WRh₄Pt₄ (I4/mmm, #139)
functional: r2SCAN meta-GGA
elastic constant C11: 485 GPa
elastic constant C12: 157 GPa
elastic constant C13: 224 GPa
elastic constant C33: 419 GPa
elastic constant C44: 168 GPa
elastic constant C66: 109 GPa

silver gallium oxide (Pna2₁, #33)
functional: r2SCAN meta-GGA
elastic constant C44: 21.5 GPa
elastic constant C55: 15.7 GPa
elastic constant C66: 6.5 GPa